{"formula": "CsTaO₃", "sg": "P2₁/c", "xc": "hybrid DFT (HSE06)", "calculated smallest direct band-gap energy Eg,dir [eV]": 5.90}
{"formula": "RbTlIn₂Br₈", "sg": "I4̄", "xc": "r²SCAN+rVV10", "energy above the hull (EAH) [meV/atom]": 23, "cohesive energy [eV per atom]": 2.86, "mass per unit volume [g/cm^3]": 4.51, "SOC-corrected formation energy [eV per atom]": -1.144}
{"formula": "Hf₂TaInC₂", "sg": "P6₃/mmc", "xc": "DFT (r2SCAN)", "C11 [GPa]": 352, "C12 [GPa]": 81.3, "C13 [GPa]": 99.1, "C33 [GPa]": 296, "C44 [GPa]": 117}
{"formula": "AuScSnS₃", "sg": "Cmcm", "xc": "DFT (r2SCAN)", "effective mass of electrons along the crystallographic b axis [m₀]": 0.31, "me* along a [m₀]": 0.42, "electron effective mass along c [m₀]": 0.59}